ZnP4 (space group P41212); GW (G0W0@r2SCAN); calculated least direct gap: 1.55 eV; quasiparticle weight at valence top: 0.76; quasiparticle weight at conduction bottom: 0.78; calculated band gap with spin-orbit coupling: 1.52 eV; calculated least direct gap with spin-orbit coupling: 1.55 eV
tetragonal La2Ag2O2SeS (space group P4mm); HSE06; calculated least direct gap: 2.24 eV; calculated band gap with spin-orbit coupling: 2.18 eV
CaZnOS (space group P63mc); HSE06; calculated least direct gap: 4.11 eV [experiment: band gap 3.7 eV (hexagonal)]
rhombohedral SrMoF6 (space group R-3); GW (G0W0@r2SCAN); calculated least direct gap: 4.28 eV; calculated band gap with spin-orbit coupling: 4.09 eV; distance between the two spins' valence tops: 4.45 eV; distance between the two spins' conduction bottoms: 0.85 eV; quasiparticle weight at valence top: 0.79; quasiparticle weight at conduction bottom: 0.79
triclinic SrMo2O4 (space group P1); r²SCAN; calculated least direct gap: 1.41 eV
monoclinic SrMnS2 (space group P2_1/c); HSE06; calculated least direct gap: 3.23 eV
NaCuO (space group I4/mmm); HSE06; calculated least direct gap: 2.75 eV; density: 3.71 g/cm³; energy above competing phases: -80 meV/atom
CuMnCl6 (space group C2/m); r2SCAN+U+rVV10; calculated least direct gap: 0.46 eV
trigonal AcPdTaO6 (space group P-31c); HSE06; calculated least direct gap: 3.50 eV; calculated band gap with spin-orbit coupling: 3.42 eV; calculated least direct gap with spin-orbit coupling: 3.44 eV
monoclinic SnTcBr6 (space group C2/m); HSE06; calculated least direct gap: 1.36 eV
K2PdAs2 (space group Cmcm); HSE06; calculated least direct gap: 1.59 eV
triclinic C16H24Br2N4O2S2 (space group P-1); HSE06; calculated least direct gap: 4.27 eV; calculated band gap with spin-orbit coupling: 4.26 eV
tetragonal CuMgCdInTe4 (space group I-4); HSE06; calculated least direct gap: 1.58 eV
orthorhombic CsU2O6 (space group Imma); HSE06; calculated least direct gap: 2.88 eV
rhombohedral K3Sc3NpS8 (space group R-3m); r2SCAN+rVV10; calculated least direct gap: 1.04 eV; calculated band gap with spin-orbit coupling: 1.27 eV
tetragonal Mg4GeSe5 (space group I4/m); HSE06; calculated least direct gap: 1.78 eV; calculated band gap with spin-orbit coupling: 1.54 eV
rhombohedral Mn2SeBr2 (space group R-3m); r2SCAN+rVV10; calculated least direct gap: 2.58 eV
PbAlVO5 (space group P31); HSE06; calculated least direct gap: 4.26 eV
LaScP2O2N4 (space group C2/c); HSE06; calculated least direct gap: 4.47 eV; calculated band gap with spin-orbit coupling: 4.23 eV; density: 4.73 g/cm³; energy above competing phases: 118 meV/atom
rhombohedral Ba3Sc4O9 (space group R-3); HSE06; calculated least direct gap: 5.32 eV
cubic Fe3InO6 (space group Ia-3); r2SCAN+U; calculated least direct gap: 2.33 eV
triclinic KAlBr6 (space group P1); HSE06; calculated least direct gap: 3.42 eV; calculated band gap with spin-orbit coupling: 3.25 eV
Rb2SeCl6 (space group Fm-3m); r2SCAN+rVV10; calculated least direct gap: 2.81 eV
dimorphite (tetraarsenic trisulfide) (space group Pnma); HSE06; calculated least direct gap: 2.71 eV